Simulation summary

Compound  Symmetry  Functional  Cell volume V [Å³]  Number of formula units Z
SrSc$_{2}$F$_{8}$  #12  r2SCAN  253.7  2